We ran LDA on tetragonal double perovskite Sr2IrCoO6 and found that its net magnetic moment is 5.77 μB per formula unit.